First-principles data

Sc3BPb in Pm-3m was studied in BLYP, where its cell volume V (5 atoms) equals 106.6 Å³.

NiPtGe2 in Pmn2_1 was studied in PET-OMat-S (machine-learned potential), where its cell volume V (Z = 2) equals 123.7 Å³.

Al3Ga2PdHg3 in P-62m was studied in PBEsol, where its cell volume V (Z = 1) equals 167.2 Å³.

platinum in R-3m was studied in SOGGA, where its cell volume V (hexagonal axes) equals 134.0 Å³, its number of atoms in the cell equals 9 and its volume per atom equals 14.89 Å³.

CrIr3 in Pm-3m was studied in r2SCAN, where its cell volume V equals 55.13 Å³ and its number of formula units Z equals 1.

TaLi3Sb8O16 in C222 was studied in r2SCAN+rVV10, where its cell volume V (Z = 2) equals 828.8 Å³.

Within BEEF-vdW, AlScAgLiSe4 in I-4 is found to have a cell volume V (16 atoms) of 420.4 Å³.

Within PBEsol, hexagonal zirconium monophosphide in P6_3/mmc is found to have a cell volume V (8 atoms) of 145.0 Å³.

Within r2SCAN, PaOCl2 in Pbam is found to have a cell volume V (Z = 12) of 1125 Å³.

Sn2ZnZr8 in C2/m was studied in r2SCAN, where its cell volume V equals 484.4 Å³ and its number of formula units Z equals 2.

Within r2SCANh, CdSrAsH in R-3m is found to have a cell volume V (hexagonal axes, Z = 6) of 545.0 Å³ and a volume per atom of 22.71 Å³.

CoNb in Pnma was studied in HISS, where its cell volume V (16 atoms) equals 217.7 Å³ and its volume per atom equals 13.61 Å³.

Within r2SCAN+rVV10, PbHfAlNaO6 in R3 is found to have a cell volume V (hexagonal axes, 30 atoms) of 351.9 Å³.

ScTiO3 in Pm-3m was studied in PBEsol, where its cell volume V (Z = 1) equals 54.84 Å³.

Within r2SCAN+rVV10, MoAgAsS in R3m is found to have a cell volume V (hexagonal axes, Z = 3) of 214.1 Å³.

Within r2SCAN+U+rVV10, CuNpI6 in C2/m is found to have a cell volume V (16 atoms) of 615.7 Å³.

Within r2SCAN, MgAgAl2 in Cmcm is found to have a cell volume V of 291.8 Å³, a number of atoms in the cell of 16 and a volume per atom of 18.24 Å³.

Within r2SCAN, cubic trihafnium tetranitride in I-43d is found to have a cell volume V of 301.8 Å³ and a number of formula units Z of 4.

Within HSE06, AlGaCu2O4 in P2/c is found to have a cell volume V of 167.5 Å³ and a number of formula units Z of 2.

Within LDA, NiPdGeSi in Pmc2_1 is found to have a cell volume V of 108.5 Å³ and a number of atoms in the cell of 8.

ordered Hf0.5Ti0.5VO4 in P2 was studied in PBEsol, where its cell volume V equals 139.1 Å³ and its number of atoms in the cell equals 12.

V2RbCsN4 in F-43m was studied in rev-vdW-DF2, where its cell volume V equals 577.8 Å³ and its number of formula units Z equals 4.

ordered K0.5Na0.5CuS in Imm2 was studied in HSE06, where its cell volume V (24 atoms) equals 486.8 Å³.

VCuRh2 in Fm-3m was studied in PET-MAD-S 1.6 (machine-learned potential), where its cell volume V equals 209.8 Å³ and its number of formula units Z equals 4.